Q: What does r2SCAN give for Al1 Sb1 (P4₂/mnm)?
A: The volume of the conventional unit cell is 248.6 Å³ and the number of atoms in the cell is 8.

Task: estimate the r2SCAN result for Al1 O6 Sb1 Ti1 (P4₂nm).
Answer: volume of the conventional unit cell (Z = 2) 185.0 Å³

Q: What does r2SCAN give for As2 Cu1 Er1 (P4/nmm)?
A: The volume of the conventional unit cell (Z = 2) is 145.8 Å³.

Task: estimate the SG4 result for Ta1 Ti1 Zn1 (P4/nmm).
Answer: volume of the conventional unit cell 97.06 Å³ and number of atoms in the cell 6

Q: What does PBEsol give for grossite CaAl₄O₇?
A: The volume of the conventional unit cell is 597.1 Å³ and the number of atoms in the cell is 48.

Q: What does LAK give for Hf1 O6 Sr2 Zr1 (P4/mmm)?
A: The volume of the conventional unit cell is 143.2 Å³ and the number of formula units Z is 1.

Q: What does r2SCAN+rVV10 give for KGe2I5 (I4/mcm)?
A: The volume of the conventional unit cell (Z = 4) is 1167 Å³.

Q: What does PBEsol give for chalcopyrite MgSiN₂?
A: The volume of the conventional unit cell (16 atoms) is 169.8 Å³.

Q: What does HSE12s give for Ge5 Ni2 Si1 Sr2 (Amm2)?
A: The volume of the conventional unit cell is 369.9 Å³ and the number of atoms in the cell is 20.

Task: estimate the r2SCAN result for Ga1 Pd4 Pt4 (I4/mmm).
Answer: volume of the conventional unit cell (Z = 2) 268.0 Å³

Task: estimate the LDA result for B1 YS.
Answer: volume of the conventional unit cell (8 atoms) 158.8 Å³

Task: estimate the r2SCAN result for Au1 Ni1 Pd1 Zn1 (Pmmm).
Answer: volume of the conventional unit cell (4 atoms) 56.07 Å³ and volume per atom 14.02 Å³

Q: What does PBEsol give for Ba1 In4 O8 Pb1 (P2/m)?
A: The volume of the conventional unit cell (Z = 1) is 230.3 Å³.

Q: What does r2SCAN+rVV10 give for B2 Ba1 O4 (Aea2)?
A: The volume of the conventional unit cell is 387.5 Å³, the number of formula units Z is 4 and the volume per atom is 13.84 Å³.

Q: What does PBE give for SrCuN (P63/mmc)?
A: The volume of the conventional unit cell (6 atoms) is 93.92 Å³.

Task: estimate the PBEsol result for CuPb2As3 (Cc).
Answer: volume of the conventional unit cell 648.5 Å³ and number of atoms in the cell 24

Task: estimate the r2SCAN result for Al1 Fe1 Hf1 Pd1 (F4̄3m).
Answer: volume of the conventional unit cell (16 atoms) 243.7 Å³

Q: What does r2SCAN+rVV10 give for At4 Cu1 In1 (I4̄)?
A: The volume of the conventional unit cell (12 atoms) is 482.8 Å³.

Task: estimate the LDA result for In3 Ni2 Se6 V1 (P6̄2m).
Answer: volume of the conventional unit cell (12 atoms) 246.5 Å³

Task: estimate the r2SCAN+rVV10 result for Cs2 P4 Sn1 Zn3 (C222).
Answer: volume of the conventional unit cell 499.6 Å³ and number of formula units Z 2

Task: estimate the PBEsol result for Cd1 O7 Sn1 Zn5 (R3m).
Answer: volume of the conventional unit cell (hexagonal axes, Z = 3) 550.8 Å³

Task: estimate the SevenNet-0 (machine-learned potential) result for In1 Na1 S1 (P4/mmm).
Answer: volume of the conventional unit cell (Z = 1) 84.80 Å³

Q: What does HSE06 give for Cd1 Hf10 Zn1 (I4/mmm)?
A: The volume of the conventional unit cell is 527.7 Å³ and the number of formula units Z is 2.

Q: What does r2SCAN give for Hf3 O1 Zr1 (P1̄)?
A: The volume of the conventional unit cell (Z = 2) is 184.6 Å³ and the volume per atom is 18.46 Å³.

Task: estimate the PBE result for TiMo5 (P4/mmm).
Answer: volume of the conventional unit cell 94.83 Å³, number of formula units Z 1 and volume per atom 15.80 Å³

Task: estimate the r2SCAN result for Au1 Cu1 Ge1 Mn1 Se4 (I4̄).
Answer: volume of the conventional unit cell 378.6 Å³ and number of formula units Z 2

Task: estimate the r2SCAN+rVV10 result for Be2 Br5 Cs1 (C2).
Answer: volume of the conventional unit cell (16 atoms) 458.4 Å³ and volume per atom 28.65 Å³

Task: estimate the LDA result for Ac1 Te2 (P4/nmm).
Answer: volume of the conventional unit cell 194.9 Å³ and number of formula units Z 2

Q: What does r2SCANh give for Ge1 Lu3 Nb3 O16 W1 (P1)?
A: The volume of the conventional unit cell is 286.8 Å³, the number of atoms in the cell is 24 and the volume per atom is 11.95 Å³.

Task: estimate the PBEsol+D3 result for tetragonal CsSnBr₃.
Answer: volume of the conventional unit cell (Z = 2) 374.1 Å³

Q: What does HSE06 give for B1 Ca1 N2 Na1 (Cmcm)?
A: The volume of the conventional unit cell is 270.6 Å³ and the number of formula units Z is 4.

Task: estimate the r2SCAN result for Al1 Fe1 (P4/mmm).
Answer: volume of the conventional unit cell 25.56 Å³, number of atoms in the cell 2 and volume per atom 12.78 Å³